First-principles data

| Formula | Symmetry | System | Functional | E_vac − E_VBM at the G0W0 level [eV] | G0W0 electron affinity of the most stable surface [eV] |
|---|---|---|---|---|---|
| PbHfTi2O8 | C2/c, no. 15 | (0 1 0)-oriented surface | band alignment in G0W0 (on r2SCAN's bands) | 8.62 | 4.94 |